Computed values

## CoSnTb (Pnma, No. 62)
r²SCAN results
nearest neighbours (Co–Sn): 2.65 Å
nearest neighbours (Tb–Co): 2.97 Å

## Bi$_3$CsS$_5$ (Pnma, No. 62)
r²SCAN shifted to the HSE06 gap + SOC results
refractive index at 589 nm (along a): 3.79
refractive index at 589 nm (along b): 4.20
refractive index at 589 nm (along c): 4.04

## MnAuCl4 (C2/c)
r²SCAN+U+rVV10 results
nearest neighbours (Au–Cl): 2.26 Å
nearest neighbours (Mn–Cl): 2.29 Å

## Gd$_3$OSn (Pm-3m, No. 221)
MACE-MPA-0 (machine-learned potential) results
formation energy: -1.58 eV/atom

## crystalline NbTaN$_2$/HfO$_2$
r²SCAN results
remark: a learned potential made the glass; this method failed its lab check
effective work function: 3.640 eV

## C$_4$H$_{18}$Cl$_6$Hg$_3$N$_2$O$_2$S$_2$ (P-1, No. 2)
r²SCAN+rVV10 shifted to the HSE06 gap results
refractive index at 589 nm (at 47° from b): 1.85
refractive index at 589 nm (at 28° from c): 1.92
refractive index at 589 nm (nearly perpendicular to the bc plane): 1.98

## Cu$_2$F$_8$Pd (P2$_1$/c, No. 14)
r²SCAN+U results
mean Bader charge (Cu): 1.47 e
mean Bader charge (Pd): 1.91 e
mean Bader charge (F): -0.61 e

## P$_3$Pd$_7$ (10-11) surface (R-3, No. 148), Pd termination above P
r²SCAN results
outer atoms move out from slab middle (Pd): -0.17 Å